Simulation summary

Ru3Ni3Ge2Si2 in Cm, +1% biaxial strain in the (010) plane
functional: GGA-PBEsol
density of states N(E) averaged over approximately E_F ± 0.2 eV: 0.703 states/eV per atom
energy difference ΔE with respect to the unstrained lattice: 1.869 meV atom⁻¹
half-trace of the in-plane stress tensor (compression negative): 2.158 GPa

rhombohedral In3As2 in R-3m
functional: GGA-PBEsol
density of states N(E) averaged over approximately E_F ± 0.2 eV: 0.351 states/eV per atom
Hill-averaged shear modulus G_H: 25.60 GPa
VRH Young's modulus: 66.90 GPa
elastic constant C11: 92.31 GPa
elastic constant C12: 40.91 GPa
elastic constant C13: 41.57 GPa